Computed values

Calculations on CB electrons in LuO<sub>2</sub>H<sub>2</sub>Cl [#11] with r2SCAN + SOC yield a Seebeck coefficient at 900 K and a carrier concentration of 1e+18 cm⁻³ of -656 uV/K, a Seebeck coefficient at 900 K and a carrier concentration of 1e+19 cm⁻³ of -458 uV/K, a Seebeck coefficient at 900 K and a carrier concentration of 1e+20 cm⁻³ of -265 uV/K and a Seebeck coefficient at 900 K and a carrier concentration of 1e+21 cm⁻³ of -105 uV/K.
Calculations on hole-type charge carriers in Y<sub>2</sub>Ge<sub>2</sub>O<sub>7</sub> [#96] with HSE06 + SOC (remark: The holes are so heavy that they may hop rather than move in bands, which the calculation assumes) yield a Seebeck coefficient at room temperature and a carrier concentration of 1e+18 cm⁻³ of 765 uV/K, a Seebeck coefficient at room temperature and a carrier concentration of 1e+19 cm⁻³ of 567 uV/K, a Seebeck coefficient at room temperature and a carrier concentration of 1e+20 cm⁻³ of 370 uV/K and a Seebeck coefficient at room temperature and a carrier concentration of 1e+21 cm⁻³ of 183 uV/K.
With r2SCAN+U, we obtain for W<sub>2</sub>O<sub>13</sub>P<sub>3</sub> [#2] a m<sub>h</sub>* (∥ a) of 1.7 m0.
Calculations on C<sub>24</sub>H<sub>20</sub>BRb [#121] with HSE06 hybrid DFT yield a theoretical lowest direct bandgap of 4.79 eV and a theoretical SOC-corrected band gap of 4.73 eV.
With r2SCAN+rVV10, we obtain for C<sub>22</sub>H<sub>27</sub>CoO<sub>6</sub>Ti [#1] a closest H–C contact distance of 1.08 Å, a closest C–O contact distance of 1.16 Å, a closest Co–C contact distance of 1.74 Å and a closest Ti–O contact distance of 1.79 Å.
Calculations on Li<sub>2</sub>CoPO<sub>4</sub>F [#62] with r2SCAN+U yield a ρ of 3.44 g/cm^3 and an energy relative to competing phases of -1 meV atom⁻¹.
Calculations on Zn<sub>6</sub>Zr<sub>5</sub>Hf [#65] with r2SCAN meta-GGA yield an unscreened plasma energy of the conduction electrons of 2.03 eV, a lowest-energy plasmon of 15.33 eV, a solar-weighted absorptance of an optically thick sample of 45 %, a luminous transmittance of a 10 nm thick film of 17 %, a hyperbolic bandwidth of 0.00 eV and an interband ε<sub>2</sub> averaged over 800–2500 nm of 33.
Calculations on NiAs-type NiSb with r2SCAN meta-GGA yield a hyperbolic bandwidth of 0.00 eV and an interband ε<sub>2</sub> averaged over 800–2500 nm of 28.
With v2-sregTM, we obtain for the (11-20) surface of ordered ScTe<sub>0.5</sub>S<sub>0.5</sub> [#194] (9.5 Å slab) an electronic DOS in a window of about ±0.4 eV centered on the Fermi energy of 0.617 states/eV per atom.
Calculations on ordered BeMgS<sub>0.5</sub>Te<sub>1.5</sub> [#115] with r2SCAN meta-GGA yield a softest optical mode frequency at q = 0 (negative if unstable) of 38.61 cm-1, a mean clamped-ion dielectric constant of 5.630, an orientationally averaged refractive index in the long-wavelength limit of 2.373 and an optical anisotropy Δn (n<sub>e</sub> − n<sub>o</sub>) of 0.009.
With r2SCAN+rVV10, we obtain for C<sub>17</sub>H<sub>18</sub>FeO [#1] an electron occupation of the 2p subshell per oxygen atom of 4.6 and a DOS-weighted average of E − E<sub>VBM</sub> over occupied O 2p states of -4.38 eV.
With r2SCAN+SOC, we obtain for SnAg<sub>4</sub>Sc<sub>5</sub> [#123] a ΔH<sub>f</sub> of -0.35 eV/atom.
With r2SCAN+U, we obtain for MnCu<sub>2</sub>O<sub>4</sub> [#141] a band-gap shift per unit pressure of -22.3 meV/GPa, a theoretical dE_g/d ln V of 1.38 eV, a theoretical rate of change of the minimum vertical gap with the natural logarithm of volume of 1.49 eV, a logarithmic derivative of the magnetic moment with respect to volume of 0.20 and a bulk modulus B of 62.1 GPa.
With r2SCAN meta-GGA, we obtain for Mn<sub>3</sub>NdSr<sub>2</sub>O<sub>9</sub> [#15] a bulk elastic modulus of 184 GPa.
With r2SCAN+rVV10, we obtain for anti-litharge CuI an effective mass of electrons of 0.24 m0. In experiments on CuI (F-43m), the electron mass is 0.33 m_e (weighted average over directions).
With r2SCAN+rVV10, we obtain for C<sub>18</sub>H<sub>48</sub>Ge<sub>5</sub> [#146] a closest C–H contact distance of 1.09 Å, a closest Ge–C contact distance of 1.96 Å and a smallest germanium–germanium separation d<sub>min</sub> of 2.43 Å.
Calculations on Hf2Ru5GaB2 [P4/mbm] with r2SCAN meta-GGA yield a plasma frequency of 3.57 eV, an rms Fermi velocity ⟨v_F²⟩^(1/2) of 3.30 ×10⁵ m/s, a λ × ρ<sub>0</sub> of 14.7 ×10⁻¹⁶ Ω m², a minimum plasma frequency of 2.73 eV, a largest principal value of ω<sub>p</sub> of 4.82 eV and a figure of merit ρλ along the optimal transport axis of 9.11 ×10⁻¹⁶ Ω m².
Calculations on AlLiNa<sub>2</sub>As<sub>2</sub> [#72] with r2SCAN meta-GGA yield an energy offset between the first and second valence bands of 0.00 eV.
Calculations on Ti<sub>4</sub>ScS<sub>8</sub> [#166] with r2SCAN meta-GGA yield a partial DOS of Sc 3d states at E<sub>F</sub> per eV and Sc atom of 0.35, a partial DOS of Ti 3d states at E<sub>F</sub> per eV and Ti atom of 1.22 and a partial DOS of S 3p states at E<sub>F</sub> per eV and S atom of 0.099.
With r2SCAN meta-GGA, we obtain for AuNaC<sub>2</sub> [#123] a density-of-states mass of conduction electrons of 0.54 m0, an electron effective density of states (Nc) at room temperature of 1e+19 per cm³, a gap to the next-higher conduction band of 3.85 eV, a m<sub>h</sub>* of 0.84 m0, an effective hole mass for density of states calculations of 1.4 m0 and a 300 K effective density of valence-band states N<sub>V</sub> of 3.9e+19 per cm³.
With HSE06 hybrid DFT, we obtain for Mn<sub>2</sub>NiS<sub>4</sub> [#227] a theoretical band gap in one spin channel of 1.70 eV.
With r2SCAN+rVV10 with HSE06 band edges, we obtain for the NaH(100) [Fm-3m]/WSe<sub>2</sub>(0001) [P6<sub>3</sub>/mmc] heterojunction a valence band offset of the film with respect to the substrate of -0.290 eV and a conduction band offset of the film with respect to the substrate of 3.19 eV.
Calculations on interstitial H in Pb2NbO2(SeO3)2Cl [P21] (in the growth that favours it most) with r2SCAN with HSE06 band edges yield a formation energy (charge +1, Fermi level at VBM) of -1.69 eV and a formation energy (charge -1, Fermi level at VBM) of 4.17 eV.
Calculations on InTiHf<sub>3</sub> [#63] with r2SCAN meta-GGA yield a volume-normalised absorption cross-section of a small spherical particle in water over 400–700 nm of 16 μm²/μm³ and a volume-normalised absorption cross-section of a small spherical particle in water over 700–1350 nm of 4.3 μm²/μm³.
With r2SCAN meta-GGA, we obtain for GaCaAs [#63] a ΔH<sub>f</sub> of -0.96 eV/atom.
With HSE06+D3, we obtain for geikielite (TiMgO<sub>3</sub>) a theoretical lowest direct bandgap of 5.45 eV. Measurements on it find a band gap of 3.7 eV (geikielite).
Calculations on Ga<sub>5</sub>MnHf [#123] with r2SCAN meta-GGA yield a closest Mn–Ga contact distance of 2.47 Å, a smallest gallium–gallium separation d<sub>min</sub> of 2.68 Å and a closest Hf–Ga contact distance of 2.89 Å.
Calculations on tetragonal Ca2CoCuN [P4/mmm] with r2SCAN meta-GGA yield a partial DOS of Ca 3d states at E<sub>F</sub> per eV and Ca atom of 0.42, a partial DOS of Co 3d states at E<sub>F</sub> per eV and Co atom of 0.52, a partial DOS of Cu 3d states at E<sub>F</sub> per eV and Cu atom of 0.041 and a partial DOS of N 2p states at E<sub>F</sub> per eV and N atom of 0.097.
Calculations on a substitutional N impurity at the O site in AlInO<sub>3</sub> [#194] (4f position, fractional coordinates 1/3, 2/3, 0.09) with r2SCAN with HSE06 band edges yield a (2+/+) level relative to the valence band maximum of 0.87 eV, a (2+/+) level's depth below the conduction band minimum of 3.18 eV, a (+/0) level relative to the valence band maximum of 1.14 eV, a (+/0) level's depth below the conduction band minimum of 2.91 eV, a (0/−) level relative to the valence band maximum of 1.92 eV and a (0/−) level's depth below the conduction band minimum of 2.14 eV.
With r2SCAN + SOC, we obtain for CB electrons in Na<sub>2</sub>Ca<sub>2</sub>C<sub>3</sub>O<sub>9</sub> [#38] a max. power factor/τ (T = 300 K) of 3.5 ×10¹⁰ W/(m K² s), a max. power factor/τ (T = 600 K) of 9.3 ×10¹⁰ W/(m K² s) and a max. power factor/τ (T = 900 K) of 15 ×10¹⁰ W/(m K² s).
With r2SCAN shifted to the HSE06 gap, we obtain for Ca<sub>3</sub>Si<sub>2</sub>O<sub>7</sub> [#14] a refractive index at 589 nm in a direction 57° from the a axis of 1.66, a refractive index at 589 nm for light polarized along b of 1.67 and a principal refractive index at 589 nm (axis inclined 28° to c) of 1.67. Measurements on it find a refractive index of 1.644 (rankinite, at 589 nm, biaxial crystal).
Calculations on FeRh2Pt5 [Fmmm] with r2SCAN meta-GGA yield an electric field gradient (EFG) V<sub>zz</sub> at iron nuclei of -3.30 ×10²¹ V/m², an electric field gradient asymmetry η at the iron nucleus of 0.43 and an electric field gradient (EFG) V<sub>zz</sub> at rhodium nuclei of -1.92 ×10²¹ V/m².